Computed values

Crystal	Symmetry	Case	Theory	Result
Ba2Al2O5	Imma	holes	HSE06 + SOC	thermopower at 600 K for a doping level of 1e+18 cm⁻³ 779 μV K⁻¹; thermopower at 600 K for a doping level of 1e+19 cm⁻³ 581 μV K⁻¹; thermopower at 600 K for a doping level of 1e+20 cm⁻³ 384 μV K⁻¹; thermopower at 600 K for a doping level of 1e+21 cm⁻³ 192 μV K⁻¹
Zr5Sn3C	P6_3/mcm	-	r2SCAN	average volume of zirconium atoms by Bader partitioning 15.8 Å³; average volume of tin atoms by Bader partitioning 29.6 Å³; average volume of carbon atoms by Bader partitioning 14.4 Å³